monoclinic Al2SiO5 (space group C2/c) by GGA-PBE -> volume of the unit cell (Z = 4) 281.1 Å³
rhombohedral Ti2CrMo3 (space group R-3m) by MACE-MPA-0 (machine-learned potential) -> volume of the unit cell (hexagonal axes, 18 atoms) 286.0 Å³
monoclinic Mg2In4Se3S5 (space group Cm) by r²SCAN+rVV10 -> volume of the unit cell 651.3 Å³, number of formula units Z 2
orthorhombic Fe5Co3 (space group Immm) by r²SCAN -> volume of the unit cell (16 atoms) 183.7 Å³, volume per atom 11.48 Å³
matlockite-type SrFCl (space group P4/nmm) by vdW-DF-C09 -> volume of the unit cell 113.9 Å³, number of atoms in the cell 6
BaGa2Sb2O7 (space group R32) by r²SCAN -> volume of the unit cell (hexagonal axes) 651.2 Å³, number of atoms in the cell 36
monoclinic Cs5H4F (space group C2/m) by GGA-PBEsol -> volume of the unit cell (Z = 2) 589.9 Å³
rhombohedral LaZrC2 (space group R-3m) by GGA-PBEsol -> volume of the unit cell (hexagonal axes, 12 atoms) 189.3 Å³